DFT results

SrRu2Ge2 (I4/mmm) | r2SCAN | interband ε2 (0.5 eV) 29 | interband ε2 (0.75 eV) 43 | interband ε2 (1 eV) 27 | interband ε2 (1.25 eV) 14 | interband ε2 (1.5 eV) 13 | interband ε2 (2 eV) 12